DFT results

| crystal | symmetry | functional | result |
|---|---|---|---|
| BaCa2(CO3)2F2 | Cmcm | r2SCAN | dE_g/dP -9.3 meV/GPa; calculated V(dE_g/dV) 0.59 eV; calculated volume deformation potential of the minimum direct band gap 0.31 eV; bulk modulus −V(∂P/∂V) 63.8 GPa |
| orthorhombic MgSr₂AsP | Cmc2₁ | r2SCAN+rVV10 | dE_g/dP -20.9 meV/GPa; calculated V(dE_g/dV) 0.97 eV; bulk modulus −V(∂P/∂V) 46.4 GPa |
| tetragonal PdK₂RbF₅ | P4/mbm | r2SCAN | dE_g/dP 17.5 meV/GPa; calculated V(dE_g/dV) -0.54 eV; calculated volume deformation potential of the minimum direct band gap -0.58 eV; bulk modulus −V(∂P/∂V) 30.9 GPa |
| hexagonal NaPO₃NH₃ (monosodium phosphoramidate) | P6₃ | r2SCAN | dE_g/dP 121 meV/GPa; calculated V(dE_g/dV) -4.90 eV; calculated volume deformation potential of the minimum direct band gap -4.90 eV; bulk modulus −V(∂P/∂V) 40.5 GPa |